DFT results

compound; symmetry; case; theory; result
Ca4PtBi; C2/c; -; r2SCAN; "Bader partial charge averaged over Ca sites 1.24 e; Bader partial charge averaged over Pt sites -2.69 e; Bader partial charge averaged over Bi sites -2.28 e"
AgCuIn2S4; I-4; -; r2SCAN; "Bader partial charge averaged over Ag sites 0.40 e; Bader partial charge averaged over Cu sites 0.55 e; Bader partial charge averaged over In sites 1.32 e; Bader partial charge averaged over S sites -0.90 e"
Ba2Pd4GaSb3; P-4m2; -; r2SCAN; resistivity × MFP, worst axis 40.3 ×10⁻¹⁶ Ω m²
In3Se2S2; C2/m; (100)-oriented surface, top layer S, then In; r²SCAN+rVV10; workfunction 4.40 eV